Simulation summary

fluorite CdF2 (space group Fm-3m) | DFT-PBE | longitudinal speed of sound: 4.61 km/s | transverse speed of sound: 2.09 km/s | Debye temperature: 284 K; vs experiment: longitudinal speed of sound 4.829 km/s (fluorite, 295 K, Hill average of single-crystal constants, ultrasonic pulse), transverse speed of sound 2.26 km/s (fluorite, 295 K, Hill average of single-crystal constants, ultrasonic pulse), Debye temperature 337 K (fluorite, from elastic constants)
tetragonal Cs₂VOF₅ (space group I4mm, tetragonal) | DFT-HSE06 | computed least direct gap: 4.95 eV | computed band gap with spin-orbit coupling: 4.93 eV